DFT results

HgCdI4 (Pban) by r2SCAN → maximum eigenvalue of the hole effective-mass tensor 1.40 m_e, energy separation between the highest and second-highest valence bands at the VBM k-point 0.00 eV, minimum interband spacing to the next-higher band over near-edge electron states 0.72 eV, smallest energy separation to the next band among states near the valence band maximum 0.00 eV, absolute CBM offset between spin channels 0.00 eV, absolute VBM offset between spin channels 0.00 eV
Ba₃PbSe₄ (Pm-3m, No. 221) by r²SCAN+rVV10 → maximum eigenvalue of the hole effective-mass tensor 0.40 m_e, energy separation between the highest and second-highest valence bands at the VBM k-point 0.54 eV, minimum interband spacing to the next-higher band over near-edge electron states 0.00 eV, smallest energy separation to the next band among states near the valence band maximum 0.33 eV, absolute CBM offset between spin channels 0.00 eV, absolute VBM offset between spin channels 0.00 eV
Ag2IrNbS4 (R3m) by r²SCAN+rVV10 (remark: or more) → maximum eigenvalue of the hole effective-mass tensor 50 m_e
Pb₂IBr₂Cl (Pmc2₁, No. 26) by r²SCAN+rVV10 → maximum eigenvalue of the hole effective-mass tensor 1.13 m_e, energy separation between the highest and second-highest valence bands at the VBM k-point 0.31 eV, minimum interband spacing to the next-higher band over near-edge electron states 0.10 eV, smallest energy separation to the next band among states near the valence band maximum 0.25 eV, averaged effective mass of the heavier carrier type (electron or hole) 0.76 m_e, average effective mass m* of the heavier charge carrier relative to that of the lighter one 1.07
NaTlS (P4/nmm) by r²SCAN+rVV10 → maximum eigenvalue of the hole effective-mass tensor 1.05 m_e, energy separation between the highest and second-highest valence bands at the VBM k-point 0.21 eV, minimum interband spacing to the next-higher band over near-edge electron states 0.35 eV, smallest energy separation to the next band among states near the valence band maximum 0.00 eV, averaged effective mass of the heavier carrier type (electron or hole) 1.01 m_e
Mg₃ZnO₄ (Cmmm, No. 65) by r2SCAN → maximum eigenvalue of the hole effective-mass tensor 4.74 m_e, energy separation between the highest and second-highest valence bands at the VBM k-point 0.02 eV, minimum interband spacing to the next-higher band over near-edge electron states 3.59 eV, smallest energy separation to the next band among states near the valence band maximum 0.00 eV
beta-Mg3As2 (P-3m1) by r²SCAN+rVV10 → maximum eigenvalue of the hole effective-mass tensor 1.38 m_e, energy separation between the highest and second-highest valence bands at the VBM k-point 0.51 eV, minimum interband spacing to the next-higher band over near-edge electron states 3.23 eV, smallest energy separation to the next band among states near the valence band maximum 0.42 eV, averaged effective mass of the heavier carrier type (electron or hole) 0.33 m_e
CuZnSn3P5 (P1) by r²SCAN+rVV10 → maximum eigenvalue of the hole effective-mass tensor 1.29 m_e, energy separation between the highest and second-highest valence bands at the VBM k-point 0.06 eV, minimum interband spacing to the next-higher band over near-edge electron states 1.81 eV, smallest energy separation to the next band among states near the valence band maximum 0.01 eV, absolute CBM offset between spin channels 0.00 eV, absolute VBM offset between spin channels 0.00 eV
AlAsSe₃ (Cmc2₁, No. 36) by r²SCAN+rVV10 → maximum eigenvalue of the hole effective-mass tensor 3.28 m_e, energy separation between the highest and second-highest valence bands at the VBM k-point 0.78 eV, minimum interband spacing to the next-higher band over near-edge electron states 0.04 eV, smallest energy separation to the next band among states near the valence band maximum 0.45 eV, absolute CBM offset between spin channels 0.00 eV, absolute VBM offset between spin channels 0.00 eV
Ba₃Ti₃O₆(BO₃)₂ (P-62m, No. 189) by r2SCAN → maximum eigenvalue of the hole effective-mass tensor 12.24 m_e, energy separation between the highest and second-highest valence bands at the VBM k-point 0.00 eV, minimum interband spacing to the next-higher band over near-edge electron states 0.40 eV, smallest energy separation to the next band among states near the valence band maximum 0.00 eV, absolute CBM offset between spin channels 0.00 eV, absolute VBM offset between spin channels 0.00 eV
SrTiN₂ (P4/nmm, No. 129) by a calculation of effective masses (r²SCAN on HSE06's structure, without spin-orbit coupling) → maximum eigenvalue of the hole effective-mass tensor 3.70 m_e, energy separation between the highest and second-highest valence bands at the VBM k-point 0.00 eV, minimum interband spacing to the next-higher band over near-edge electron states 1.56 eV, smallest energy separation to the next band among states near the valence band maximum 0.00 eV
Cd₇Te₆I₂ (P-4m2, No. 115) by r²SCAN+rVV10 → maximum eigenvalue of the hole effective-mass tensor 6.54 m_e, energy separation between the highest and second-highest valence bands at the VBM k-point 0.00 eV, minimum interband spacing to the next-higher band over near-edge electron states 0.70 eV, smallest energy separation to the next band among states near the valence band maximum 0.00 eV, electron effective mass averaged in the layer plane 0.13 m_e
Mn₃SeS₂ (Immm, No. 71) by r²SCAN+rVV10 → maximum eigenvalue of the hole effective-mass tensor 1.14 m_e, energy separation between the highest and second-highest valence bands at the VBM k-point 0.10 eV, minimum interband spacing to the next-higher band over near-edge electron states 0.07 eV, smallest energy separation to the next band among states near the valence band maximum 0.06 eV
Na2CuAs (Cmcm) by r²SCAN+rVV10 → maximum eigenvalue of the hole effective-mass tensor 1.44 m_e, energy separation between the highest and second-highest valence bands at the VBM k-point 0.28 eV, minimum interband spacing to the next-higher band over near-edge electron states 0.00 eV, smallest energy separation to the next band among states near the valence band maximum 0.10 eV, averaged effective mass of the heavier carrier type (electron or hole) 0.61 m_e, contrast in directionality between electrons and holes 1.6
Sn₆SiO₈ (F-43m, No. 216) by r²SCAN+rVV10 → maximum eigenvalue of the hole effective-mass tensor 1.38 m_e, energy separation between the highest and second-highest valence bands at the VBM k-point 1.35 eV, minimum interband spacing to the next-higher band over near-edge electron states 1.24 eV, smallest energy separation to the next band among states near the valence band maximum 0.00 eV, absolute CBM offset between spin channels 0.00 eV, absolute VBM offset between spin channels 0.00 eV
LuI₂Br (C2, No. 5) by r²SCAN+rVV10 → maximum eigenvalue of the hole effective-mass tensor 4.62 m_e, energy separation between the highest and second-highest valence bands at the VBM k-point 0.13 eV, minimum interband spacing to the next-higher band over near-edge electron states 0.33 eV, smallest energy separation to the next band among states near the valence band maximum 0.07 eV, averaged effective mass of the heavier carrier type (electron or hole) 1.30 m_e, average effective mass m* of the heavier charge carrier relative to that of the lighter one 1.64